InGa2AlO6 (indium gallium aluminum oxide) (space group C2/c), interstitial copper atom by a hydrogen-like model (on r2SCAN's band mass) (remark: a hydrogen-like estimate) → defect's donor level, below the conduction-band bottom 0.04 eV
MgZn4Te5 (magnesium zinc telluride) (space group I-4m2) by r2SCAN meta-GGA (remark: without LO-TO splitting) → top optical phonon 297 cm-1
RhPd4 intermetallic (space group C2/m) by r2SCAN meta-GGA → volume 15 Å³/atom
Hf(CO3)2 (space group P21/c) by r2SCAN+rVV10 → calculated least direct gap 4.16 eV
RbSmO2 (space group R-3m) by r2SCAN shifted to the HSE06 gap → refractive index at long wavelengths 1.85, electronic permittivity 3.42, refractive index at 589 nm 1.88, birefringence at long wavelengths 0.075, birefringence at 589 nm 0.081, Abbe number 38
Ge4SeS3 (space group P-1) by r2SCAN+rVV10 → energy of formation -0.3 eV/atom
Mg4IrCu (space group I422) by r2SCAN meta-GGA → states at the Fermi level 0.18 per eV per atom
2H-molybdenum diselenide by r2SCAN meta-GGA → Frohlich binding (hole) 1 meV, Frohlich binding (electron) 1 meV
Co4Ga3Ge (cobalt gallium germanide) (space group R-3m) by r2SCAN meta-GGA → elastic constant C13 118.8 GPa, elastic constant C33 328.2 GPa, elastic constant C44 71.62 GPa, largest spin moment on one atom 0.740 μB, Poisson's ratio (Hill average) 0.312, longitudinal speed of sound in a polycrystal 5.675 km/s
MnPt2Au intermetallic (space group P4/mmm) by r2SCAN meta-GGA → interband ε2 (0.5 eV) 33, interband ε2 (0.75 eV) 28, interband ε2 (1 eV) 23, interband ε2 (1.25 eV) 20, interband ε2 (1.5 eV) 21, interband ε2 (2 eV) 33
MoRhCo intermetallic (space group P21/m) by DFT (PBEsol) → bulk modulus 291 GPa
SrPdPt3B (strontium palladium platinum boride) (space group P6/mmm) by r2SCAN meta-GGA → permittivity at 633 nm (ε1) -1.8, permittivity at 633 nm (ε2) 18
SrAu2Ga2 intermetallic (space group P4/nmm) by PBEsol with spin–orbit coupling → superconducting gap 0.23 meV, gap spread 31 %, London penetration depth 54 nm, coherence length 350 nm, Sommerfeld coefficient with phonon enhancement 8.5 mJ/(K² mol of formula units), states of both spins at Fermi level 0.43 per eV per atom
Mg2Al3GaO8 (magnesium aluminum gallium oxide) (space group R-3m) by HSE06 hybrid DFT → density 4.024 g/cm³, mean distance to the nearest neighbour 1.926 Å, lattice constant a 5.737 Å, lattice constant c 14.21 Å, mean distance from Al to its 6 nearest neighbours 1.921 Å, mean distance from Ga to its 6 nearest neighbours 1.978 Å
Ag2HgSnS4 (silver mercury tin sulfide) (space group I-42m), neutral vacant mercury site, Hg-rich by r2SCAN+rVV10 → unrelaxed formation energy 2.24 eV, change of net moment 0.0 μB
MgPt5Pd2 intermetallic (space group C2/m) by HSE06 hybrid DFT → density of states within about 0.4 eV of the Fermi level 0.673 states/eV per atom